Computed values

[hybrid DFT (HSE06)] Pb5S2I6 (C2/m): computed VBM–CBM gap = 2.45 eV [experiment: optical gap 2.0 eV (approximate value, reflection spectra)]
[hybrid DFT (HSE06)] PdLa2BaO5 (P4/mbm): computed VBM–CBM gap = 4.27 eV
[BEEF-vdW] InBiO2S (P4mm), constrained to the BiGaO2S lattice: computed VBM–CBM gap = 1.95 eV
[hybrid DFT (HSE06)] AgErCaTe3 (P21/m) (remark: 4f levels left out): computed VBM–CBM gap = 1.16 eV
[DFT (r2SCAN)] TmSeO3Cl (Pnma) (remark: 4f levels left out): computed VBM–CBM gap = 4.98 eV
[hybrid DFT (HSE06)] Cs2AgVS4 (Fddd), (010) surface, 13.9 Å film: computed VBM–CBM gap = 2.01 eV
[hybrid DFT (HSE06)] V2O3F3 (Cm): computed VBM–CBM gap = 2.65 eV
[hybrid DFT (HSE06)] Ba3MnTa2O9 (P-3m1): computed VBM–CBM gap = 3.46 eV
[hybrid DFT (HSE06)] Ti5C2N3 (Immm), -1.5% (001) biaxial strain: computed VBM–CBM gap = 0.00 eV
[DFT (PBEsol)] Ga3RhY2 (Cm): computed VBM–CBM gap = 0.00 eV
[hybrid DFT (HSE06)] WAlO4 (Cmmm): computed VBM–CBM gap = 1.76 eV
[HISS] NiRh2MgC (P4/mmm), -1.6% (110) biaxial strain: computed VBM–CBM gap = 0.00 eV
[hybrid DFT (HSE06)] MgY3C (Pm-3m), +3% uniaxial strain along [110]: computed VBM–CBM gap = 0.00 eV
[r²SCAN0] Fe2YbO4 (R-3m): computed VBM–CBM gap = 0.00 eV [experiment: Fe2YbO4 (R-3m): optical gap 0.1 eV (approximate, linear extrapolation of absorption edge, epitaxial film on YSZ, optical absorption)]
[hybrid DFT (HSE06)] KMgAl3N4 (P-1): computed VBM–CBM gap = 4.53 eV
[hybrid DFT (HSE06)] Ca4TeSe3 (P2/c): computed VBM–CBM gap = 2.64 eV